Compound	Symmetry	System	Method	Thermopower at 300 K for a doping level of 1e+18 cm⁻³ [uV/K]	Thermopower at 300 K for a doping level of 1e+19 cm⁻³ [uV/K]	Thermopower at 300 K for a doping level of 1e+20 cm⁻³ [uV/K]	Thermopower at 300 K for a doping level of 1e+21 cm⁻³ [uV/K]
Cu2O	Pn-3m	electrons	HSE06 with spin–orbit coupling	-475	-280	-110	-30